Simulation summary

r2SCAN+rVV10 with HSE06 band edges predicts that F-43m BAs(100) on Pnma PbBr2(100) has a ΔEv (BAs relative to PbBr2) of 2.07 eV and a ΔEc (BAs relative to PbBr2) of 0.311 eV.
r2SCAN+rVV10 with HSE06 band edges gives SnS(100) (Pnma) covered by TiO2(100) (P42/mnm) a ΔEv (TiO2 relative to SnS) of -2.99 eV and a ΔEc (TiO2 relative to SnS) of -0.845 eV.
r2SCAN+rVV10 with HSE06 band edges predicts that BiGaO3(001) (Pcca) covered by TcP3(100) (Pnma) has a ΔEv (TcP3 relative to BiGaO3) of 1.81 eV and a ΔEc (TcP3 relative to BiGaO3) of -0.185 eV.
r2SCAN+rVV10 with HSE06 band edges gives OsAl2(001) (I4/mmm) covered by HfO2(010) (Pbca) a ΔEv (HfO2 relative to OsAl2) of -4.21 eV and a ΔEc (HfO2 relative to OsAl2) of 0.77 eV.
r2SCAN+rVV10 with HSE06 band edges predicts that P21/c As2Se3(010) on F-43m InP(110) has a ΔEv (As2Se3 relative to InP) of -0.30 eV and a ΔEc (As2Se3 relative to InP) of 0.28 eV.
r2SCAN+rVV10 with HSE06 band edges predicts that SrBi2Ta2O9(100) (Cmc21) covered by NaYS2(10-14) (R-3m) has a ΔEv (NaYS2 relative to SrBi2Ta2O9) of 1.29 eV and a ΔEc (NaYS2 relative to SrBi2Ta2O9) of 0.740 eV.
r2SCAN+rVV10 with HSE06 band edges gives Si(100) (Fd-3m) covered by K2S(110) (Fm-3m), lattice match 4 a ΔEv (K2S relative to Si) of -1.66 eV and a ΔEc (K2S relative to Si) of 0.583 eV.
r2SCAN+rVV10 with HSE06 band edges predicts that MoTe2(0001) (P63/mmc) covered by SrZn2As2(0001) (P-3m1) has a ΔEv (SrZn2As2 relative to MoTe2) of 0.784 eV and a ΔEc (SrZn2As2 relative to MoTe2) of 0.663 eV.
r2SCAN+rVV10 with HSE06 band edges predicts that InP(110) (F-43m) covered by In4Se3(010) (Pnnm) has a ΔEv (In4Se3 relative to InP) of 0.513 eV and a ΔEc (In4Se3 relative to InP) of -0.245 eV.
r2SCAN+rVV10 with HSE06 band edges predicts that Cs2O(0001) (R-3m) covered by BeO(10-10) (P63mc), lattice match 2 has a ΔEv (BeO relative to Cs2O) of -5.78 eV and a ΔEc (BeO relative to Cs2O) of 1.55 eV.
r2SCAN+rVV10 with HSE06 band edges predicts that SiO2(100) (P43212) covered by BaSiN2(010) (Cmce), lattice match 2 has a ΔEv (BaSiN2 relative to SiO2) of 4.06 eV and a ΔEc (BaSiN2 relative to SiO2) of 0.602 eV.
r2SCAN+rVV10 with HSE06 band edges gives P-4m2 AlInP2(100) [zincblende (110)] on I4/mmm La2O2Te(101) a ΔEv (AlInP2 relative to La2O2Te) of -0.54 eV and a ΔEc (AlInP2 relative to La2O2Te) of -0.97 eV.
r2SCAN+rVV10 with HSE06 band edges gives SrMg2N2(10-11) (P-3m1) covered by Si2N2O(110) (Cmc21) a ΔEv (Si2N2O relative to SrMg2N2) of -0.835 eV and a ΔEc (Si2N2O relative to SrMg2N2) of 2.87 eV.
r2SCAN+rVV10 with HSE06 band edges predicts that BaMgF4(010) (Cmc21) covered by Zn2SnO4(001) (Imma) [spinel (100)] has a ΔEv (Zn2SnO4 relative to BaMgF4) of 3.34 eV and a ΔEc (Zn2SnO4 relative to BaMgF4) of -3.31 eV.
r2SCAN+rVV10 with HSE06 band edges predicts that Pnnm PtO2(100) on P2/c MgWO4(010) has a ΔEv (PtO2 relative to MgWO4) of 1.53 eV and a ΔEc (PtO2 relative to MgWO4) of -1.17 eV.
r2SCAN+rVV10 with HSE06 band edges gives P-3m1 MgO2H2(0001) on R-3m RbLaO2(0001) a ΔEv (MgO2H2 relative to RbLaO2) of -3.69 eV and a ΔEc (MgO2H2 relative to RbLaO2) of -1.89 eV.
r2SCAN+rVV10 with HSE06 band edges gives WSe2(0001) (P63/mmc) covered by CuGaTe2(110) (I-42d) a ΔEv (CuGaTe2 relative to WSe2) of 0.0987 eV and a ΔEc (CuGaTe2 relative to WSe2) of -0.117 eV.
r2SCAN+rVV10 with dielectric-dependent hybrid r2SCAN band edges gives InSb(100) (F-43m) covered by AgInTe2(001) (I-42d), lattice match 2 (remark: not checked against measurements) a ΔEv (AgInTe2 relative to InSb) of -0.20 eV and a ΔEc (AgInTe2 relative to InSb) of 0.65 eV.
r2SCAN+rVV10 gives AgInS2(101) (I-42d) covered by AgGaSe2(101) (I-42d) (remark: not checked against measurements) a ΔEv (AgGaSe2 relative to AgInS2) of 0.25 eV and a ΔEc (AgGaSe2 relative to AgInS2) of 0.28 eV.
r2SCAN+rVV10 with HSE06 band edges gives K2SO4(100) (Pnma) covered by Ba2MgWO6(111) (Fm-3m) a ΔEv (Ba2MgWO6 relative to K2SO4) of 1.83 eV and a ΔEc (Ba2MgWO6 relative to K2SO4) of -1.46 eV.
r2SCAN+rVV10 with HSE06 band edges predicts that Si(110) (Fd-3m) covered by K2PtS2(013) (Immm), lattice match 3 has a ΔEv (K2PtS2 relative to Si) of -1.14 eV and a ΔEc (K2PtS2 relative to Si) of 0.146 eV.
r2SCAN+rVV10 gives ZnSnP2(100) (I-42d) covered by CdSnP2(100) (I-42d), lattice match 2 (remark: not checked against measurements) a ΔEv (CdSnP2 relative to ZnSnP2) of -0.07 eV and a ΔEc (CdSnP2 relative to ZnSnP2) of -0.53 eV.
r2SCAN+rVV10 with HSE06 band edges predicts that Al2O3(0001) (R-3c) covered by CaMg2N2(0001) (P-3m1) has a ΔEv (CaMg2N2 relative to Al2O3) of 4.41 eV and a ΔEc (CaMg2N2 relative to Al2O3) of -0.478 eV.
r2SCAN+rVV10 with HSE06 band edges predicts that CuInSe2(110) (I-42d) covered by Ga2AsP(112) (P-4m2) [zincblende (110)], lattice match 2 (remark: not checked against measurements) has a ΔEv (Ga2AsP relative to CuInSe2) of 0.03 eV and a ΔEc (Ga2AsP relative to CuInSe2) of 1.05 eV.
r2SCAN+rVV10 with HSE06 band edges gives P-3m1 SnS2(0001) on P63/mmc WS2(0001) a ΔEv (SnS2 relative to WS2) of -1.82 eV and a ΔEc (SnS2 relative to WS2) of -1.04 eV.
r2SCAN+rVV10 with HSE06 band edges predicts that ZnGa2O4(100) (Fd-3m) covered by BaHfN2(001) (P4/nmm) has a ΔEv (BaHfN2 relative to ZnGa2O4) of 3.37 eV and a ΔEc (BaHfN2 relative to ZnGa2O4) of 1.10 eV.
r2SCAN+rVV10 with HSE06 band edges predicts that ZnRh2O4(100) (Fd-3m) covered by TiPtGe(100) (F-43m) has a ΔEv (TiPtGe relative to ZnRh2O4) of 0.89 eV and a ΔEc (TiPtGe relative to ZnRh2O4) of -0.54 eV.
r2SCAN+rVV10 with HSE06 band edges gives P21/c La2Si2O7(001) on P-3m1 CaZn2P2(0001) a ΔEv (La2Si2O7 relative to CaZn2P2) of -3.40 eV and a ΔEc (La2Si2O7 relative to CaZn2P2) of 2.05 eV.
r2SCAN+rVV10 with HSE06 band edges predicts that P42/mnm GeO2(100) on Cmce LaOS(201) has a ΔEv (GeO2 relative to LaOS) of -2.57 eV and a ΔEc (GeO2 relative to LaOS) of -1.34 eV.
r2SCAN+rVV10 with HSE06 band edges gives F-43m InSb(110) on Pnma NdGaO3(001) (remark: 4f levels left out) a ΔEv (InSb relative to NdGaO3) of 3.57 eV and a ΔEc (InSb relative to NdGaO3) of -2.02 eV.
r2SCAN+rVV10 with HSE06 band edges predicts that ZnSnSb2(100) (I-42d) covered by CuInTe2(001) (I-42d), lattice match 2 (remark: not checked against measurements) has a ΔEv (CuInTe2 relative to ZnSnSb2) of -0.16 eV and a ΔEc (CuInTe2 relative to ZnSnSb2) of 0.31 eV.
r2SCAN+rVV10 with HSE06 band edges predicts that Pnma SnSe(100) on P-3m1 BaMg2Sb2(0001) has a ΔEv (SnSe relative to BaMg2Sb2) of -0.551 eV and a ΔEc (SnSe relative to BaMg2Sb2) of -0.734 eV.